Calculations on PbY2O2 (I4/mmm, #139) with r2SCAN yield a principal component of the electric field gradient at the lead site of -79.2 ×10²¹ V/m², an electric field gradient asymmetry η at the lead nucleus of 0.00, a principal component of the electric field gradient at the yttrium site of 4.50 ×10²¹ V/m², an electric field gradient asymmetry η at the yttrium nucleus of 0.00, a principal component of the electric field gradient at the oxygen site of 1.22 ×10²¹ V/m² and an electric field gradient asymmetry η at the oxygen nucleus of 0.00.
Calculations on NaLiZnS2 (P3m1, #156) with r2SCAN yield a principal component of the electric field gradient at the sodium site of -0.144 ×10²¹ V/m², an electric field gradient asymmetry η at the sodium nucleus of 0.00, an absolute value of the nuclear quadrupole coupling constant of sodium of 0.362 MHz, a highest ν_NQR(Na) of 0.181 MHz, a principal component of the electric field gradient at the lithium site of 0.14 ×10²¹ V/m² and an electric field gradient asymmetry η at the lithium nucleus of 0.00.
With r2SCAN, we obtain for FeRh2Pt (P4/mmm, #123) a principal component of the electric field gradient at the iron site of -0.73 ×10²¹ V/m², an electric field gradient asymmetry η at the iron nucleus of 0.00 and a principal component of the electric field gradient at the rhodium site of 0.85 ×10²¹ V/m².
Calculations on FeIr (C2/m, #12) with r2SCAN yield a principal component of the electric field gradient at the iron site of 3.55 ×10²¹ V/m² and an electric field gradient asymmetry η at the iron nucleus of 0.46.
Calculations on Sr2Pd6InGe (C2/m, #12) with r2SCAN yield a principal component of the electric field gradient at the strontium site of 1.10 ×10²¹ V/m², an electric field gradient asymmetry η at the strontium nucleus of 0.13, an absolute value of the nuclear quadrupole coupling constant of strontium of 8.09 MHz, a highest ν_NQR(Sr) of 1.35 MHz, a principal component of the electric field gradient at the indium site of -25.2 ×10²¹ V/m² and an electric field gradient asymmetry η at the indium nucleus of 0.07.
Calculations on Mn2CrO5 (P2/c) with r²SCAN+U yield a principal component of the electric field gradient at the chromium site of -2.39 ×10²¹ V/m², an electric field gradient asymmetry η at the chromium nucleus of 0.63, an absolute value of the nuclear quadrupole coupling constant of chromium of 8.67 MHz and a highest ν_NQR(Cr) of 4.62 MHz.
With r²SCAN+rVV10, we obtain for Rb3TlAt4 (I4/mmm, #139) a principal component of the electric field gradient at the thallium site of -3.54 ×10²¹ V/m² and an electric field gradient asymmetry η at the thallium nucleus of 0.00.
Calculations on Cs5Am2S4AtCl8 (Immm, #71) with r²SCAN+rVV10 yield a principal component of the electric field gradient at the sulfur site of 18.3 ×10²¹ V/m², an electric field gradient asymmetry η at the sulfur nucleus of 0.09, an absolute value of the nuclear quadrupole coupling constant of sulfur of 30.7 MHz, a highest ν_NQR(S) of 15.3 MHz, a principal component of the electric field gradient at the astatine site of 6.62 ×10²¹ V/m² and an electric field gradient asymmetry η at the astatine nucleus of 0.90.